First-principles data

[DFT-PBEsol] ScAlN2 (space group I41/amd): cell volume = 158.4 Å³, number of formula units Z = 4, volume per atom = 9.901 Å³
[AM05+SOC] IrRh2Al3 (space group P4/mmm): cell volume = 79.03 Å³, number of atoms in the cell = 6, volume per atom = 13.17 Å³
[MACE-MPA-0 (machine-learned potential)] RhPt4 (space group I4/m): cell volume (10 atoms) = 153.7 Å³, volume per atom = 15.37 Å³
[r²SCAN+D3(BJ)] germanium monohydride (GeH) (space group R-3m): cell volume (hexagonal axes) = 196.9 Å³, number of atoms in the cell = 12
[DFT-r2SCAN] CoNiInSb (space group P21): cell volume (8 atoms) = 125.8 Å³
[EAM (force field)] gold (Au) (space group Fm-3m): cell volume (4 atoms) = 71.63 Å³
[DFT-r2SCAN] MgGeP2 (space group Pca21): cell volume (32 atoms) = 706.2 Å³
[MACE-MPA-0+D3(BJ) (machine-learned potential)] titanium dioxide (TiO2) (space group P6222): cell volume (Z = 3) = 179.7 Å³
[DFT-r2SCAN] ScNb3O6 (space group R-3): cell volume (hexagonal axes, Z = 6) = 819.6 Å³
[MACE-MPA-0+D3(BJ) (machine-learned potential)] WMoTe4 (space group P-6m2): cell volume = 147.2 Å³, number of formula units Z = 1
[DFT-r2SCAN] Ca2Cu3Ga (space group R-3m): cell volume (hexagonal axes, 18 atoms) = 319.3 Å³, volume per atom = 17.74 Å³
[DFT-r2SCAN] Fe2CoGe (space group F-43m): cell volume = 184.3 Å³, number of atoms in the cell = 16